DFT results

triclinic GaInZnTe₂Se₂ (P1, #1)
functional: r2SCAN and r2SCAN+rVV10
static dielectric constant: 10.9

LiTiPdGa (F-43m)
functional: SOGGA
static dielectric constant: 29.9

AgSCN (C2/c)
functional: DFT-r2SCAN
static dielectric constant: 10.8

Ba3NiTa2O9 (P-3m1)
functional: PBE0
static dielectric constant: 26.4
observed: static permittivity = 23 (perovskite, ceramic, microwave frequency)

tetragonal NbTaLu₂O₈ (I4̄, #82)
functional: DFT-r2SCAN
static dielectric constant: 21.1

orthorhombic Bi₂BaO₆ (Fddd, #70)
functional: DFT-r2SCAN
static dielectric constant: 12.1

rhombohedral Ca3SiO5 (R3m), +1% uniaxial strain along [0001]
functional: DFT-r2SCAN
static dielectric constant: 9.7

trigonal InLaTeO₆ (P312, #149)
functional: DFT-r2SCAN
static dielectric constant: 13.6

tetragonal TiGeO₄ (I4̄m2, #119), same cell size and shape as TiSnO₄
functional: DFT-PBEsol
remark: doubtful: two programs disagree under PBEsol
static dielectric constant: 34.2

monoclinic KSbB₂O₆ (Cc, #9)
functional: DFT-r2SCAN
static dielectric constant: 7.1

tetragonal GaAgGeSe₄ (I4̄, #82)
functional: r2SCAN and r2SCAN+rVV10
static dielectric constant: 10.3

SrZn2O3 (Cmc21)
functional: PBE0
static dielectric constant: 9.4

orthorhombic Al₄GaP₅ (Imm2, #44)
functional: DFT-r2SCAN
static dielectric constant: 9.9

hexagonal AgLa₃GeS₇ (P6₃, #173)
functional: DFT-r2SCAN
static dielectric constant: 15.5

BaIn2Te4 (I422)
functional: r2SCAN and r2SCAN+rVV10
static dielectric constant: 12.1

HgMg5S4Te2 (R3)
functional: DFT-PBEsol
static dielectric constant: 9.5

β-VAgO₃ (Cm, #8)
functional: DFT-r2SCAN
static dielectric constant: 16.4

InGaAsP (R3m)
functional: r2SCAN and r2SCAN+rVV10
static dielectric constant: 14.0

Bi2Se2S (R-3m)
functional: r2SCAN and r2SCAN+rVV10
static dielectric constant: 55.3

orthorhombic VCu₃Te₂S₂ (Cmm2, #35)
functional: DFT-r2SCAN
static dielectric constant: 9.2

Ba6Se3Te2S (C2/m)
functional: DFT-PBEsol
static dielectric constant: 15.2

orthorhombic AlInPSb (Pmc2₁, #26)
functional: DFT-PBEsol
remark: doubtful
static dielectric constant: 14.4

rock-salt AgCl
functional: DFT-PBEsol
static dielectric constant: 12.4
observed: static permittivity = 12.3 (rock salt (B1), at 1 MHz)

B1 CaO
functional: DFT (LDA)
static dielectric constant: 14.7
observed: static permittivity = 11.8 (NaCl type)

monoclinic P₂S₇ (P2₁/c, #14)
functional: r2SCAN and r2SCAN+rVV10
static dielectric constant: 6.0

2H delafossite CuYO₂, under biaxial strain of +0.5% in the (0001) plane
functional: DFT-r2SCAN
static dielectric constant: 10.5

BaCaCuO3 (C2/m)
functional: r2SCAN and HSE06
static dielectric constant: 14.1

LaAgSeS (R-3m)
functional: r2SCAN and r2SCAN+rVV10
static dielectric constant: 17.1

BaHf(BO3)2 (R-3)
functional: DFT-r2SCAN
static dielectric constant: 12.7

InI (Cmcm)
functional: r2SCAN and r2SCAN+rVV10
static dielectric constant: 44.5
observed: static permittivity = 26 (orthorhombic, 298 K)

Bi12GeO20 (I23)
functional: DFT-HSE06
static dielectric constant: 44.4
observed: static permittivity = 38.6 (single crystal)

tetragonal Al₂BaTe₄ (P4/nbm, #125)
functional: r2SCAN and r2SCAN+rVV10
static dielectric constant: 9.3